Simulation summary

[rev-vdW-DF2] B₂CSe (R3m): cell volume (hexagonal axes) = 134.8 Å³, number of atoms in the cell = 12
[r²SCAN] Pd3Se (Cmcm): unit cell volume (16 atoms) = 266.5 Å³
[r²SCAN+rVV10] C₁₅H₁₀BF₂NO (P1̄): volume of the unit cell (Z = 2) = 545.4 Å³, volume per atom = 9.090 Å³
[PET-OMat-S (machine-learned potential)] GeHf₂N₄ (Pm): conventional cell volume (Z = 2) = 211.8 Å³